Simulation summary

[PET-MAD-S 1.6 (machine-learned potential)] GaCs₂F₅ (space group P4/mmm): unit cell volume (Z = 1) = 170.5 Å³, volume per atom = 21.32 Å³
[PBEsol] Ga5PBi3Sb (space group Imm2): unit cell volume (20 atoms) = 569.4 Å³
[revTPSS] NaAlO2 (space group I-42d): volume of the unit cell = 196.6 Å³, number of atoms in the cell = 16, volume per atom = 12.29 Å³
[r²SCAN+rVV10] Ge₃As₆S (space group C2/m): unit-cell volume = 1974 Å³, number of formula units Z = 8
[SevenNet-l3i5 (machine-learned potential)] zinc-blende beryllium selenide (space group F4̄3m): cell volume = 139.2 Å³, number of formula units Z = 4
[PBE] Ta₂ZrMgO₈ (space group Cm): unit cell volume = 312.0 Å³, number of formula units Z = 2
[HISS] Pb₃Si₂C₃ (space group Fmm2): cell volume V (32 atoms) = 608.6 Å³, volume per atom = 19.02 Å³
[PBE] ScIrSi (space group P213): volume of the unit cell = 221.0 Å³, number of formula units Z = 4
[PBEsol] AuSi₄P₂ (space group C2/m): unit-cell volume (Z = 2) = 243.2 Å³, volume per atom = 17.37 Å³
[revPBE] Ga₃Nb₅ (space group I4/mcm): cell volume (32 atoms) = 552.0 Å³
[SevenNet-0 (machine-learned potential)] PdFe₅Co₂ (space group Imm2): conventional cell volume = 188.6 Å³, number of atoms in the cell = 16
[optPBE-vdW] Ga₂Ag₂ScZr (space group C2/m): unit cell volume (12 atoms) = 225.9 Å³
[r²SCAN] VTl₂Cl₅Br (space group I4mm): volume of the unit cell = 477.8 Å³, number of formula units Z = 2
[PET-OMat-S (machine-learned potential)] ordered GeTe₀.₅Se₀.₅ (space group R3m): unit cell volume (hexagonal axes) = 626.7 Å³, number of atoms in the cell = 24
[PBEsol] TiZnCu₂S₄ (space group I4̄): unit cell volume (16 atoms) = 293.6 Å³
[SevenNet-l3i5 (machine-learned potential)] GaAlMg₃O₆ (space group R3m): unit cell volume (hexagonal axes, Z = 3) = 367.9 Å³
[AM05] Sb2GaP2As (space group Cm): conventional cell volume (Z = 4) = 674.2 Å³
[SCAN] half-Heusler SnRhTa: unit cell volume = 229.1 Å³, number of atoms in the cell = 12
[r²SCAN] silver subfluoride (Ag₂F): unit cell volume (3 atoms) = 44.46 Å³
[r²SCAN] La₂Hf₂O₇ (lanthanum hafnate) (space group P2₁): volume of the unit cell (Z = 4) = 626.8 Å³, volume per atom = 14.25 Å³
[r²SCAN+rVV10] NbBaKS₄ (space group Pnma): cell volume = 799.1 Å³, number of formula units Z = 4, volume per atom = 28.54 Å³
[HSE06] NbHf₃CN₃ (space group Amm2): cell volume (16 atoms) = 184.5 Å³
[PBEsol] Sr₂SiGeH₁₂ (space group R3̄m): unit cell volume (hexagonal axes) = 466.0 Å³, number of formula units Z = 3
[HISS] AlZr₄AsN₂ (space group P6̄m2): unit-cell volume = 127.2 Å³, number of atoms in the cell = 8, volume per atom = 15.90 Å³
[r²SCAN] SnRhTe₂ (space group R3̄m): unit-cell volume (hexagonal axes) = 299.2 Å³, number of formula units Z = 3, volume per atom = 24.93 Å³
[PBE] BeLi₂S₂ (space group Pna2₁): cell volume V (Z = 4) = 296.0 Å³, volume per atom = 14.80 Å³
[r²SCAN+D3(BJ)] CClN (space group I4mm): unit cell volume = 140.3 Å³, number of atoms in the cell = 6, volume per atom = 23.38 Å³
[PBE] FeAg₂O₄ (space group Fddd): conventional cell volume = 791.3 Å³, number of formula units Z = 8
[r²SCAN] Tm₂Si₉B₃₆C (space group Cm): cell volume = 964.8 Å³, number of atoms in the cell = 96
[LDA] W₂Se₃S (space group Cm): cell volume V = 227.2 Å³, number of formula units Z = 2
[PBE] Si (silicon): cell volume V (8 atoms) = 163.5 Å³
[PBEsol] YLa₃O (space group Pm3̄m): unit cell volume (5 atoms) = 132.2 Å³